Calculated properties

Crystal	Space group	Functional	Result
orthorhombic F4ORb2S	Cmcm	r2SCAN meta-GGA	energy above the convex hull 10 meV per atom; cohesive energy 3.61 eV per atom; crystal density 3.51 g/cm3
rhombohedral Cl2H2U	R-3m	r2SCAN+rVV10	energy above the convex hull 94 meV per atom; cohesive energy 3.95 eV per atom; crystal density 6.40 g/cm3; E_form (SOC) -1.289 eV per atom
monoclinic CuO5S2	C2/c	r2SCAN+rVV10	energy above the convex hull 101 meV per atom; cohesive energy 4.12 eV per atom; crystal density 3.20 g/cm3
monoclinic RbS3	P21/c	r2SCAN+rVV10	energy above the convex hull 7 meV per atom; cohesive energy 3.16 eV per atom; crystal density 2.62 g/cm3
monoclinic Ag2Co2NpS6	C2/m	r2SCAN meta-GGA	energy above the convex hull 89 meV per atom; cohesive energy 4.11 eV per atom; crystal density 6.35 g/cm3; E_form (SOC) -0.717 eV per atom
CsHg2Cl5	P21/m	r2SCAN+rVV10	energy above the convex hull 1 meV per atom; cohesive energy 2.36 eV per atom; crystal density 5.09 g/cm3; E_form (SOC) -1.257 eV per atom
TlCoNbS3	P21/m	r2SCAN meta-GGA	energy above the convex hull 34 meV per atom; cohesive energy 4.53 eV per atom; crystal density 6.03 g/cm3; E_form (SOC) -0.823 eV per atom
La2MoO6	P21/c	r2SCAN meta-GGA	energy above the convex hull 92 meV per atom; cohesive energy 6.48 eV per atom; crystal density 5.78 g/cm3
monoclinic Bi2O8PuTl	C2/m	r2SCAN meta-GGA	energy above the convex hull 79 meV per atom; cohesive energy 4.26 eV per atom; crystal density 8.64 g/cm3; E_form (SOC) -1.496 eV per atom
monoclinic Cr2Rb3S6Sc	C2/m	r2SCAN meta-GGA	energy above the convex hull 20 meV per atom; cohesive energy 4.04 eV per atom; crystal density 3.67 g/cm3
AsOBr	C2	r2SCAN+rVV10	energy above the convex hull 1 meV per atom; cohesive energy 3.40 eV per atom; crystal density 4.02 g/cm3
monoclinic Ca2Na2O6W	C2/m	r2SCAN meta-GGA	energy above the convex hull 60 meV per atom; cohesive energy 5.46 eV per atom; crystal density 4.39 g/cm3; E_form (SOC) -2.610 eV per atom